## Ba2Zn2SiPb [P-6m2], +2.25% shear strain between [1-100] and [11-20]
HSE06 results
minimum optical phonon frequency ω$_{min}$ at the Γ point (imaginary modes negative): 50.06 cm^-1

## AgAl$_3$ [#13]
r²SCAN results
formation energy per atom: 0.03 eV/atom

## PtCu2Au [P4/mmm]
r²SCAN results
electric field gradient V$_{zz}$ at Cu: 1.46 ×10²¹ V/m²
EFG asymmetry parameter η at the Cu site: 0.44
abs(C$_Q$) for Cu: 7.78 MHz
highest-frequency Cu NQR line: 4.01 MHz

## RbCl2 [I4/mmm]
GGA-PBEsol results
remark: without LO-TO splitting
highest phonon wavenumber at q = 0 (without LO–TO splitting): 357 cm^-1

## Y$_2$OTe$_2$ [#72]
r2SCAN+rVV10 results
Te 5p electron count per atom (filled states): 4.6
normalized first moment of the occupied Te 5p projected density of states about the VBM: -2.44 eV

## B in place of Ge or Si at the interface of Si0.75Ge0.25 on Si(001), 1.69×10¹⁴ per cm²
HSE06 results
remark: the alloy is an ordered stand-in
E(Si site, interior of Si) − E(main interface site): 0.11 eV
energy difference ΔE for Si-site substitution in the first Si atomic layer, measured from the main interface site: 0.04 eV
ΔE (substituting for Si in Si$_{0.75}$Ge$_{0.25}$ atomic layer 2, relative to the main interface site): 0.00 eV
relative energy (Si site in bulk-like Si$_{0.75}$Ge$_{0.25}$ vs. main interface site): -0.03 eV

## rhombohedral Bi(01$\bar{1}$2)/tetragonal SrO$_2$(001)
r2SCAN+rVV10 with HSE06 band edges results
remark: this method failed a lab check: a barrier's change between two metals on one substrate
Schottky barrier height for electrons: 2.55 eV
Schottky barrier height for holes: 2.15 eV

## AgFe2F7 [P-1], (100) surface
r²SCAN results
specific surface energy: 0.42 J/m²

## Y$_3$BiS$_6$ [#11]
r2SCAN shifted to the HSE06 gap results
refractive index n at 38° from [100] (λ = 589 nm): 2.89
refractive index n$_b$ at 589 nm: 2.97
RI at 589 nm (19° from the c axis): 2.98

## wurtzstannite Cu$_2$HgGeS$_4$, (110) surface plane, terminated by HgS over CuS, from the bulk band edges
HSE06 results
surface EA: 4.32 eV

## C$_7$H$_8$MnN$_4$O$_3$ [#2]
r2SCAN+rVV10 results
G-modulus: 14.5 GPa
Young's modulus (Y): 37.4 GPa
ν: 0.29
volumetric mass density: 1.95 g/cm³
modulus of hydrostatic compression: 26.1 GPa
universal elastic anisotropy index: 1.9

## C$_4$H$_{10}$Cl$_4$S$_2$Te [#4]
r2SCAN+rVV10 results
electron effective mass along b: 1.4 mₑ
effective mass of electrons in the [10$\bar{1}$] direction: 1.5 mₑ
electron m* at 6° relative to [101]: 20 mₑ